Calculated properties

Calculations on manganese gold selenide (MnAuSe₂) (Ibam) with r2SCAN+rVV10 yield a plasma frequency of 0.81 eV, a rms Fermi velocity of 2.84 ×10⁵ m/s, a resistivity times mean free path of 229 ×10⁻¹⁶ Ω m², a lowest plasma frequency of 0.48 eV, a highest plasma frequency of 1.22 eV and a resistivity times mean free path along best axis of 114 ×10⁻¹⁶ Ω m².
Calculations on Rh₆AuZn₅ intermetallic (Immm) with DFT-r2SCAN yield a plasma frequency of 4.18 eV, a rms Fermi velocity of 3.44 ×10⁵ m/s, a resistivity times mean free path of 10.9 ×10⁻¹⁶ Ω m², a lowest plasma frequency of 3.71 eV, a highest plasma frequency of 4.94 eV and a resistivity times mean free path along best axis of 8.13 ×10⁻¹⁶ Ω m².